Task: estimate the HSE06 result for monoclinic RbCo2ScCl8 (C2/m, No. 12).
Answer: theoretical Eg^dir 4.24 eV

Q: What does r2SCAN+rVV10 with HSE06 band edges give for SrGa4O7(001) covered by Mo(110) (remark: this method failed a lab check: a barrier's change between two metals on one substrate)?
A: The barrier height ΦBn is 0.676 eV and the barrier height ΦBp is 3.70 eV.